According to HSE06 hybrid DFT, Sr2CaAg (P4mm) (remark: doubtful) has a mean Fermi speed of 2.953 10⁵ m/s.

At the GAM level, GaRhSr2 (R3m) (remark: doubtful) shows a mean Fermi speed of 4.027 10⁵ m/s.

According to mBEEF, RuPt3 (P4/mmm) (remark: doubtful) has a mean Fermi speed of 3.889 10⁵ m/s.